{"formula": "Zr6Ir2N", "sg": "P21/c, No. 14", "xc": "r²SCAN", "energy above hull [meV/atom]": 70, "cohesive energy [eV/atom]": 6.81, "states at Fermi level [per eV per atom]": 0.73, "unenhanced Sommerfeld coefficient [mJ/(mol K²)]": 15.39, "density [g/cm³]": 8.97, "formation energy with spin-orbit coupling [eV/atom]": -0.902}
{"formula": "Nb2V3Si", "sg": "R-3m, No. 166", "xc": "r²SCAN", "energy above hull [meV/atom]": 33, "cohesive energy [eV/atom]": 5.61, "states at Fermi level [per eV per atom]": 0.83, "unenhanced Sommerfeld coefficient [mJ/(mol K²)]": 11.76, "density [g/cm³]": 6.92}
{"formula": "γ-titanium aluminide (TiAl)", "sg": "P4/mmm, No. 123", "xc": "r²SCAN", "energy above hull [meV/atom]": 0.0, "cohesive energy [eV/atom]": 4.58, "states at Fermi level [per eV per atom]": 0.76, "unenhanced Sommerfeld coefficient [mJ/(mol K²)]": 3.58, "density [g/cm³]": 3.86, "measured": "TiAl (L1_0, P4/mmm): cohesive energy 4.51 eV per atom; TiAl (γ, L1_0, P4/mmm): density 3.837 g/cm³"}
{"formula": "Sc2PdPt", "sg": "P4/mmm", "xc": "r²SCAN", "energy above hull [meV/atom]": 9, "cohesive energy [eV/atom]": 5.58, "states at Fermi level [per eV per atom]": 0.57, "unenhanced Sommerfeld coefficient [mJ/(mol K²)]": 5.40, "density [g/cm³]": 9.15, "formation energy with spin-orbit coupling [eV/atom]": -1.113}
{"formula": "Cu2AgZn2", "sg": "P4/mbm, No. 127", "xc": "r²SCAN", "energy above hull [meV/atom]": 58, "cohesive energy [eV/atom]": 2.75, "states at Fermi level [per eV per atom]": 0.24, "unenhanced Sommerfeld coefficient [mJ/(mol K²)]": 2.85, "density [g/cm³]": 8.87}
{"formula": "Ti5AuGa2", "sg": "I4/mcm", "xc": "r²SCAN", "energy above hull [meV/atom]": 68, "cohesive energy [eV/atom]": 4.48, "states at Fermi level [per eV per atom]": 0.63, "unenhanced Sommerfeld coefficient [mJ/(mol K²)]": 11.92, "density [g/cm³]": 7.14, "formation energy with spin-orbit coupling [eV/atom]": -0.432}
{"formula": "NbW4Ir5", "sg": "P4/mmm, No. 123", "xc": "r²SCAN", "energy above hull [meV/atom]": 43, "cohesive energy [eV/atom]": 7.74, "states at Fermi level [per eV per atom]": 0.48, "unenhanced Sommerfeld coefficient [mJ/(mol K²)]": 11.4, "density [g/cm³]": 19.72, "formation energy with spin-orbit coupling [eV/atom]": -0.344}
{"formula": "Mg2CoNiGe2", "sg": "Ibam, No. 72", "xc": "r²SCAN", "energy above hull [meV/atom]": 7, "cohesive energy [eV/atom]": 3.71, "states at Fermi level [per eV per atom]": 0.44, "unenhanced Sommerfeld coefficient [mJ/(mol K²)]": 6.24, "density [g/cm³]": 5.56}
{"formula": "RhAuSn4", "sg": "P4/mmm", "xc": "r²SCAN", "energy above hull [meV/atom]": 24, "cohesive energy [eV/atom]": 3.88, "states at Fermi level [per eV per atom]": 0.33, "unenhanced Sommerfeld coefficient [mJ/(mol K²)]": 4.74, "density [g/cm³]": 9.30, "formation energy with spin-orbit coupling [eV/atom]": -0.230}
{"formula": "La2YPd2", "sg": "P4/mbm", "xc": "r²SCAN", "energy above hull [meV/atom]": 43, "cohesive energy [eV/atom]": 4.71, "states at Fermi level [per eV per atom]": 0.98, "unenhanced Sommerfeld coefficient [mJ/(mol K²)]": 11.60, "density [g/cm³]": 7.27}
{"formula": "Au4Ga2Bi3", "sg": "C2/m, No. 12", "xc": "r²SCAN", "energy above hull [meV/atom]": 71, "cohesive energy [eV/atom]": 2.95, "states at Fermi level [per eV per atom]": 0.41, "unenhanced Sommerfeld coefficient [mJ/(mol K²)]": 8.64, "density [g/cm³]": 12.7, "formation energy with spin-orbit coupling [eV/atom]": -0.015}
{"formula": "Zr6ON5", "sg": "C2/m, No. 12", "xc": "r²SCAN", "energy above hull [meV/atom]": 53, "cohesive energy [eV/atom]": 7.14, "states at Fermi level [per eV per atom]": 0.37, "unenhanced Sommerfeld coefficient [mJ/(mol K²)]": 10.6, "density [g/cm³]": 7.25}
{"formula": "LaIr3Ga2", "sg": "P6/mmm, No. 191", "xc": "r²SCAN", "energy above hull [meV/atom]": 0.0, "cohesive energy [eV/atom]": 5.91, "states at Fermi level [per eV per atom]": 0.56, "unenhanced Sommerfeld coefficient [mJ/(mol K²)]": 7.92, "density [g/cm³]": 13.4, "formation energy with spin-orbit coupling [eV/atom]": -0.737}
{"formula": "NaBaRh4P4", "sg": "Cmmm, No. 65", "xc": "r²SCAN", "energy above hull [meV/atom]": 0.0, "cohesive energy [eV/atom]": 4.79, "states at Fermi level [per eV per atom]": 0.34, "unenhanced Sommerfeld coefficient [mJ/(mol K²)]": 8.1, "density [g/cm³]": 6.03}
{"formula": "LaMn2B6", "sg": "Immm, No. 71", "xc": "r²SCAN", "energy above hull [meV/atom]": 30, "cohesive energy [eV/atom]": 5.81, "states at Fermi level [per eV per atom]": 0.25, "unenhanced Sommerfeld coefficient [mJ/(mol K²)]": 5.22, "density [g/cm³]": 5.99}
{"formula": "Tb2ReC2", "sg": "Pnma, No. 62", "xc": "r²SCAN", "remark": "4f levels left out", "energy above hull [meV/atom]": 0.0, "states at Fermi level [per eV per atom]": 0.37, "unenhanced Sommerfeld coefficient [mJ/(mol K²)]": 4.35, "density [g/cm³]": 10.49, "formation energy with spin-orbit coupling [eV/atom]": -0.540}
{"formula": "La8Sb4AsSe3", "sg": "R-3m, No. 166", "xc": "r2SCAN+rVV10", "energy above hull [meV/atom]": 12, "cohesive energy [eV/atom]": 5.37, "states at Fermi level [per eV per atom]": 0.40, "unenhanced Sommerfeld coefficient [mJ/(mol K²)]": 15.0, "density [g/cm³]": 6.28, "formation energy with spin-orbit coupling [eV/atom]": -1.857}
{"formula": "Mg6GaSn2", "sg": "Immm, No. 71", "xc": "r²SCAN", "energy above hull [meV/atom]": 22, "cohesive energy [eV/atom]": 2.38, "states at Fermi level [per eV per atom]": 0.29, "unenhanced Sommerfeld coefficient [mJ/(mol K²)]": 6.12, "density [g/cm³]": 3.39, "formation energy with spin-orbit coupling [eV/atom]": -0.205}
{"formula": "AgAuSn4", "sg": "I-4m2", "xc": "r²SCAN", "energy above hull [meV/atom]": 152, "cohesive energy [eV/atom]": 3.12, "states at Fermi level [per eV per atom]": 0.44, "unenhanced Sommerfeld coefficient [mJ/(mol K²)]": 6.24, "density [g/cm³]": 8.91, "formation energy with spin-orbit coupling [eV/atom]": 0.106}
{"formula": "SrMg", "sg": "Pm-3m, No. 221", "xc": "r²SCAN", "energy above hull [meV/atom]": 37, "cohesive energy [eV/atom]": 1.80, "states at Fermi level [per eV per atom]": 0.89, "unenhanced Sommerfeld coefficient [mJ/(mol K²)]": 4.18, "density [g/cm³]": 2.51}
{"formula": "Y5NbRu6", "sg": "Immm, No. 71", "xc": "r²SCAN", "energy above hull [meV/atom]": 24, "cohesive energy [eV/atom]": 5.73, "states at Fermi level [per eV per atom]": 0.51, "unenhanced Sommerfeld coefficient [mJ/(mol K²)]": 14.5, "density [g/cm³]": 8.40}
{"formula": "YMgGa4", "sg": "Immm, No. 71", "xc": "r²SCAN", "energy above hull [meV/atom]": 28, "cohesive energy [eV/atom]": 3.30, "states at Fermi level [per eV per atom]": 0.30, "unenhanced Sommerfeld coefficient [mJ/(mol K²)]": 4.26, "density [g/cm³]": 5.68}
{"formula": "TaNb6Pt", "sg": "Pm-3", "xc": "r²SCAN", "energy above hull [meV/atom]": 19, "cohesive energy [eV/atom]": 6.76, "states at Fermi level [per eV per atom]": 1.23, "unenhanced Sommerfeld coefficient [mJ/(mol K²)]": 23.20, "density [g/cm³]": 10.86, "formation energy with spin-orbit coupling [eV/atom]": -0.242}
{"formula": "La8SiP3Cl4", "sg": "R-3m, No. 166", "xc": "r2SCAN+rVV10", "energy above hull [meV/atom]": 0.0, "cohesive energy [eV/atom]": 5.29, "states at Fermi level [per eV per atom]": 0.50, "unenhanced Sommerfeld coefficient [mJ/(mol K²)]": 18.9, "density [g/cm³]": 5.27}